Calculated properties

r²SCAN+rVV10 gives GaTeCl [Pnnm] a Δa/a0 in percent at a ΔV/V0 of 1% of 0.25, a percentage b-axis strain at 1% volumetric strain of 0.60 and a Δc/c0 in percent at a ΔV/V0 of 1% of 0.15.
r²SCAN gives NiCaSi2 [Cmcm, orthorhombic] a Δa/a0 in percent at a ΔV/V0 of 1% of 0.47, a percentage b-axis strain at 1% volumetric strain of 0.23 and a Δc/c0 in percent at a ΔV/V0 of 1% of 0.30.